Computed values

cervantite (antimony tetroxide), at a temperature of 300 K by DFT-r2SCAN → median mean free path of heat carriers 44 nm, median group velocity of heat-carrying phonons 2.7 km s⁻¹, median heat-carrier lifetime 16 ps
Lu3RuO7 [Amm2], at a temperature of 600 K by DFT-r2SCAN → median mean free path of heat carriers 13 nm, median group velocity of heat-carrying phonons 2.7 km s⁻¹, median heat-carrier lifetime 4.5 ps
LiSr3Be3(BO3)3F4 [R3m], at 300 K by DFT-r2SCAN → median mean free path of heat carriers 8.3 nm, median group velocity of heat-carrying phonons 2.7 km s⁻¹, median heat-carrier lifetime 2.9 ps
Ca3GeO [Pnma], at 300 K by DFT-r2SCAN → median mean free path of heat carriers 3.4 nm, median group velocity of heat-carrying phonons 2.2 km s⁻¹, median heat-carrier lifetime 1.7 ps
InGa2N3 [Cc], at 600 K by DFT-r2SCAN → median mean free path of heat carriers 99 nm, median group velocity of heat-carrying phonons 3.5 km s⁻¹, median heat-carrier lifetime 26 ps
CuInSnSe4 [I-4], at 300 K by r²SCAN+rVV10 → median mean free path of heat carriers 62 nm, median group velocity of heat-carrying phonons 1.7 km s⁻¹, median heat-carrier lifetime 34 ps
AgCuGa2O4 [P-6m2], at a temperature of 300 K by DFT-r2SCAN → median mean free path of heat carriers 67 nm, median group velocity of heat-carrying phonons 3.6 km s⁻¹, median heat-carrier lifetime 21 ps
lanthanum vanadate [I41/a], at a temperature of 600 K by DFT-r2SCAN → median mean free path of heat carriers 9.7 nm, median group velocity of heat-carrying phonons 2.8 km s⁻¹, median heat-carrier lifetime 2.7 ps
Sm2SnS5 [Pbam], at a temperature of 600 K by DFT-r2SCAN → median mean free path of heat carriers 9.4 nm, median group velocity of heat-carrying phonons 2.3 km s⁻¹, median heat-carrier lifetime 3.9 ps
Mg2TiO4 [P4122], at 300 K by DFT-r2SCAN → median mean free path of heat carriers 100 nm, median group velocity of heat-carrying phonons 4.9 km s⁻¹, median heat-carrier lifetime 17 ps
Ca3ZnMnO6 [R-3c], at 300 K by r²SCAN+U → median mean free path of heat carriers 14 nm, median group velocity of heat-carrying phonons 3.7 km s⁻¹, median heat-carrier lifetime 3.8 ps
kotulskite (palladium monotelluride) [P63/mmc], at a temperature of 300 K by DFT-r2SCAN → median mean free path of heat carriers 5.4 nm, median group velocity of heat-carrying phonons 1.6 km s⁻¹, median heat-carrier lifetime 2.6 ps
GdYV2O8 [I-4m2], at a temperature of 300 K by DFT-r2SCAN → median mean free path of heat carriers 33 nm, median group velocity of heat-carrying phonons 3.2 km s⁻¹, median heat-carrier lifetime 9.6 ps
BaSr2CrO5 [I4/mcm], at a temperature of 300 K by r²SCAN+U → median mean free path of heat carriers 7.0 nm, median group velocity of heat-carrying phonons 2.5 km s⁻¹, median heat-carrier lifetime 2.7 ps
Mn2Ga2Se5 [P-3m1], at a temperature of 300 K by r²SCAN+rVV10 → median mean free path of heat carriers 21 nm, median group velocity of heat-carrying phonons 1.9 km s⁻¹, median heat-carrier lifetime 11 ps
LuInO3 [P63cm], at a temperature of 300 K by DFT-r2SCAN → median mean free path of heat carriers 110 nm, median group velocity of heat-carrying phonons 2.7 km s⁻¹, median heat-carrier lifetime 28 ps
ScAuGe [F-43m], at a temperature of 600 K by DFT-r2SCAN → median mean free path of heat carriers 95 nm, median group velocity of heat-carrying phonons 2.1 km s⁻¹, median heat-carrier lifetime 46 ps
bixbyite holmium oxide, at a temperature of 600 K by DFT-r2SCAN → median mean free path of heat carriers 69 nm, median group velocity of heat-carrying phonons 2.6 km s⁻¹, median heat-carrier lifetime 22 ps
triclinic rubidium niobate, at a temperature of 300 K by DFT-r2SCAN → median mean free path of heat carriers 1.5 nm, median group velocity of heat-carrying phonons 1.8 km s⁻¹, median heat-carrier lifetime 0.97 ps
barium metaniobate [Pbam], at a temperature of 300 K by DFT-r2SCAN → median mean free path of heat carriers 5.3 nm, median group velocity of heat-carrying phonons 3.0 km s⁻¹, median heat-carrier lifetime 1.1 ps
K2NaAlAs2 [Ibam], at 300 K by r²SCAN+rVV10 → median mean free path of heat carriers 19 nm, median group velocity of heat-carrying phonons 2.2 km s⁻¹, median heat-carrier lifetime 7.6 ps
CoSc2IrO8 [Cmmm], at 600 K by r²SCAN+U → median mean free path of heat carriers 12 nm, median group velocity of heat-carrying phonons 3.5 km s⁻¹, median heat-carrier lifetime 3.3 ps
ZnNiSnO4 [Imma], at 300 K by r²SCAN+U → median mean free path of heat carriers 220 nm, median group velocity of heat-carrying phonons 3.4 km s⁻¹, median heat-carrier lifetime 50 ps
dysprosium tantalate [C2/c], at a temperature of 300 K by DFT-r2SCAN → median mean free path of heat carriers 24 nm, median group velocity of heat-carrying phonons 2.7 km s⁻¹, median heat-carrier lifetime 7.5 ps
AuCrSe4 [P2/m], at 600 K by DFT-r2SCAN → median mean free path of heat carriers 29 nm, median group velocity of heat-carrying phonons 1.8 km s⁻¹, median heat-carrier lifetime 16 ps
rhodonite (manganese metasilicate) [P-1], at a temperature of 300 K by r²SCAN+U → median mean free path of heat carriers 16 nm, median group velocity of heat-carrying phonons 2.8 km s⁻¹, median heat-carrier lifetime 4.3 ps
cubic lutetium pyrogermanate, at a temperature of 300 K by DFT-r2SCAN → median mean free path of heat carriers 34 nm, median group velocity of heat-carrying phonons 3.5 km s⁻¹, median heat-carrier lifetime 9.6 ps
Ba3LaInSe6 [R-3c], at a temperature of 300 K by r²SCAN+rVV10 → median mean free path of heat carriers 16 nm, median group velocity of heat-carrying phonons 1.9 km s⁻¹, median heat-carrier lifetime 8.8 ps
Mn3Al2Si3O12 [Ia-3d], at a temperature of 600 K by r²SCAN+U → median mean free path of heat carriers 15 nm, median group velocity of heat-carrying phonons 4.0 km s⁻¹, median heat-carrier lifetime 3.2 ps
MnSc2ZrS6 [R3], at a temperature of 600 K by DFT-r2SCAN → median mean free path of heat carriers 13 nm, median group velocity of heat-carrying phonons 2.8 km s⁻¹, median heat-carrier lifetime 3.7 ps
Rb2Ge2S5 [C2/c], at a temperature of 300 K by r²SCAN+rVV10 → median mean free path of heat carriers 13 nm, median group velocity of heat-carrying phonons 1.4 km s⁻¹, median heat-carrier lifetime 7.8 ps
Mg6NiO8 [Fm-3m], at a temperature of 300 K by r²SCAN+U → median mean free path of heat carriers 49 nm, median group velocity of heat-carrying phonons 5.2 km s⁻¹, median heat-carrier lifetime 9.6 ps